First-principles data

formula	symmetry	system	functional	remark	result
AlCu2YSr2O7	#46	absolute temperature 300 K	r2SCAN	-	cutoff frequency for 50% of the phonon heat transport 69 cm⁻¹; cutoff frequency for 90% of the phonon heat transport 476 cm⁻¹
CuNi3La2Si4	#115	-	r2SCAN	-	resistivity–mean free path product along the worst axis 22.3 ×10⁻¹⁶ Ω m²
PdGa	Pm-3m	-	PET-OMat-S (machine-learned potential)	-	G_VRH 27.62 GPa; isotropic Young's modulus in the Voigt–Reuss–Hill (VRH) scheme 77.33 GPa; elastic constant C11 148.5 GPa; elastic constant C12 119.1 GPa; elastic constant C44 42.03 GPa; Poisson's ratio ν_H in the Hill approximation 0.400
Ba2SeH2	I4/mmm	-1% biaxial strain in the (100) plane	PBEsol	without LO-TO splitting	ω_max(Γ) 868 cm⁻¹
AuCoF6	-	Rh substituting for Co in a sheet, 1 in 4	vdW-DF-cx	-	calculated ε(lowest unoccupied) − ε(highest occupied) 0.148 eV
CaY2Ni4Ga2	C2/m	-	r2SCAN	-	resistivity–mean free path product along the worst axis 27.5 ×10⁻¹⁶ Ω m²
Y2FeAl4Ge2	I4/mmm	-	r2SCAN	-	average volume per atom 18.6 Å3/atom
Al3P2As	I-4m2	at 2 GPa	HSE06	-	calculated minimum direct band gap 2.569 eV
KCa2NpBr8	P2/m	-	r²SCAN+rVV10	-	energy above the convex hull 65 meV per atom; cohesive energy 3.92 eV per atom; theoretical density 3.99 g/cm^3
Ba2Ca(HPO4)2(H2PO4)2	P21/c	-	r2SCAN	-	magnitude of the Ca quadrupole coupling constant 2.00 MHz; frequency of the uppermost Ca NQR line 0.423 MHz
GeSb2Te	R3m	-	r²SCAN+rVV10	-	net magnetic moment μ 0.00 μ_B/atom
Mn0.25Zn0.75S	#216	random solid solution	r2SCAN	-	⟨d_NN(Zn–S)⟩ 2.34 angstrom; ⟨d_NN(Mn–S)⟩ 2.40 angstrom